Calculated properties

Crystal; Space group; Theory; Result
SnWS4; R3m; rVV10; "unit cell volume (hexagonal axes, Z = 3) 374.6 Å³; volume per atom 20.81 Å³"
germanium(IV) selenide (GeSe2); Ibam; PBE+D3; unit cell volume (12 atoms) 356.8 Å³
Sr3Er2Ru12O36; Pm; r2SCAN; "unit cell volume (53 atoms) 645.5 Å³; volume per atom 12.18 Å³"
HfZrTa2Si2; I4mm; PBEsol; "unit cell volume 210.7 Å³; number of formula units Z 2"